Computed values

HSE06 + spin-orbit coupling run on orthorhombic ordered Sn0.5Ge0.5O2 (Cmmm), hole transport finished: max. power factor/τ (T = 300 K) = 4.6 ×10¹⁰ W/(m K² s), max. power factor/τ (T = 600 K) = 13 ×10¹⁰ W/(m K² s), max. power factor/τ (T = 900 K) = 24 ×10¹⁰ W/(m K² s)